DFT results

Task: estimate the r²SCAN+rVV10 shifted to the HSE06 gap result for TaInOBr2Cl2 in C2, No. 5.
Answer: calculated onset above band gap 0.50 eV, onset of direct absorption at 10 per μm 2.62 eV, direct absorption at 589 nm 0.00 per μm and efficiency of an ideal solar cell 0.5 μm thick by direct absorption 9.4 %

Q: What does r²SCAN+rVV10 give for a film of Ti5Al2C3(0001) (R-3m) on LuIr2(111) (Fd-3m)?
A: The work of separation is 5.61 J/m², the shortest distance across is 2.65 Å and the contact potential is -0.665 eV.